calcium nickel platinum oxide (CaNiPtO₄) [Imma, #74] by r²SCAN+U -> DOS effective mass md* of the conduction band 3.9 m0, Nc at 300 K 1.9e+20 per cm³, gap to the next-higher conduction band in the same spin channel 0.00 eV, hole effective mass 2.0 m0, valence-band density-of-states effective mass 3.5 m0, effective density of states for holes at T = 300 K 1.6e+20 per cm³
CrTiTaO6 [P42nm] by r²SCAN+U -> DOS effective mass md* of the conduction band 2.1 m0, Nc at 300 K 7.7e+19 per cm³, gap to the next-higher conduction band in the same spin channel 0.00 eV, hole effective mass 6.7 m0, valence-band density-of-states effective mass 10 m0, effective density of states for holes at T = 300 K 8.4e+20 per cm³
Rb2LiPbF6 [R-3m] by r2SCAN meta-GGA -> DOS effective mass md* of the conduction band 2.9 m0, Nc at 300 K 1.2e+20 per cm³, gap to the next-higher conduction band 3.84 eV, hole effective mass 34 m0, valence-band density-of-states effective mass 21 m0, effective density of states for holes at T = 300 K 2.4e+21 per cm³
RhKHCl₆ [P1, #1] by r²SCAN+rVV10 -> DOS effective mass md* of the conduction band 2.4 m0, Nc at 300 K 9.5e+19 per cm³, gap to the next-higher conduction band in the same spin channel 1.70 eV, hole effective mass 6.9 m0, valence-band density-of-states effective mass 9.6 m0, effective density of states for holes at T = 300 K 7.4e+20 per cm³
CoCu₂HoRa₂O₇ [Pmmm, #47] by r²SCAN+U -> DOS effective mass md* of the conduction band 2.2 m0, Nc at 300 K 8.1e+19 per cm³, gap to the next-higher conduction band in the same spin channel 0.01 eV, hole effective mass 0.58 m0, valence-band density-of-states effective mass 2.9 m0, effective density of states for holes at T = 300 K 1.2e+20 per cm³
C₈H₆BrNS [P2₁2₁2₁, #19] by r²SCAN+rVV10 -> DOS effective mass md* of the conduction band 11 m0, Nc at 300 K 8.9e+20 per cm³, gap to the next-higher conduction band 0.00 eV, hole effective mass 2.2 m0, valence-band density-of-states effective mass 6.6 m0, effective density of states for holes at T = 300 K 4.3e+20 per cm³
Li₂CO₃ [P6₃/mcm, #193] by r2SCAN meta-GGA -> DOS effective mass md* of the conduction band 1.4 m0, Nc at 300 K 4.2e+19 per cm³, gap to the next-higher conduction band 2.56 eV, hole effective mass 2.2 m0, valence-band density-of-states effective mass 3.8 m0, effective density of states for holes at T = 300 K 1.9e+20 per cm³
cesium thallium vanadium bromide (Cs₃TlV₂Br₉) [C2/m, #12] by r²SCAN+U+rVV10 -> DOS effective mass md* of the conduction band 10 m0, Nc at 300 K 8.4e+20 per cm³, gap to the next-higher conduction band in the same spin channel 1.74 eV, hole effective mass 26 m0, valence-band density-of-states effective mass 8.8 m0, effective density of states for holes at T = 300 K 6.6e+20 per cm³
GaNaOSe [Pmc2₁, #26] by r2SCAN meta-GGA -> DOS effective mass md* of the conduction band 0.27 m0, Nc at 300 K 3.5e+18 per cm³, gap to the next-higher conduction band 1.76 eV, hole effective mass 1.2 m0, valence-band density-of-states effective mass 3.1 m0, effective density of states for holes at T = 300 K 1.3e+20 per cm³
Ba3V2O8 [R-3m] by r2SCAN meta-GGA -> DOS effective mass md* of the conduction band 5.2 m0, Nc at 300 K 2.9e+20 per cm³, gap to the next-higher conduction band 0.19 eV, hole effective mass 3.7 m0, valence-band density-of-states effective mass 5.6 m0, effective density of states for holes at T = 300 K 3.3e+20 per cm³
rubidium copper protactinium telluride (RbCuPaTe₃) [Cmcm, #63] by r²SCAN+rVV10 -> DOS effective mass md* of the conduction band 9.7 m0, Nc at 300 K 7.5e+20 per cm³, gap to the next-higher conduction band in the same spin channel 0.00 eV, valence-band density-of-states effective mass 23 m0, effective density of states for holes at T = 300 K 2.8e+21 per cm³, energy separation to the next valence band of the same spin 0.00 eV
potassium lithium copper bromide (KLiCuBr₃) [C2/m, #12] by r²SCAN+rVV10 -> DOS effective mass md* of the conduction band 0.38 m0, Nc at 300 K 5.9e+18 per cm³, gap to the next-higher conduction band 1.62 eV, hole effective mass 13 m0, valence-band density-of-states effective mass 11 m0, effective density of states for holes at T = 300 K 9.6e+20 per cm³
PmCN₂Cl [P2₁/m, #11] by r2SCAN meta-GGA -> DOS effective mass md* of the conduction band 1.7 m0, Nc at 300 K 5.3e+19 per cm³, gap to the next-higher conduction band 0.68 eV, hole effective mass 3.2 m0, valence-band density-of-states effective mass 6.8 m0, effective density of states for holes at T = 300 K 4.5e+20 per cm³
CdCu₂GeTe₂Se₂ [C2, #5] by r²SCAN+rVV10 -> DOS effective mass md* of the conduction band 0.053 m0, Nc at 300 K 3.1e+17 per cm³, gap to the next-higher conduction band 1.49 eV, hole effective mass 0.47 m0, valence-band density-of-states effective mass 0.69 m0, effective density of states for holes at T = 300 K 1.4e+19 per cm³
Mo₂Ca₂SrBa₃O₁₂ [P-4m2, #115] by r2SCAN meta-GGA -> DOS effective mass md* of the conduction band 2.0 m0, Nc at 300 K 7.1e+19 per cm³, gap to the next-higher conduction band 0.02 eV, hole effective mass 2.5 m0, valence-band density-of-states effective mass 7.6 m0, effective density of states for holes at T = 300 K 5.3e+20 per cm³
rubidium sodium scandium iodide (Rb₂NaScI₆) [Fm-3m, #225] by r²SCAN+rVV10 -> DOS effective mass md* of the conduction band 9.0 m0, Nc at 300 K 6.8e+20 per cm³, gap to the next-higher conduction band 0.00 eV, hole effective mass 1.2 m0, valence-band density-of-states effective mass 4.9 m0, effective density of states for holes at T = 300 K 2.8e+20 per cm³